Simulation summary

Calculations on orthorhombic Ba3In2MoO9 in No. 71 with hybrid DFT (HSE06) yield a computed minimum direct energy gap of 3.00 eV and a computed band gap with SOC of 2.94 eV.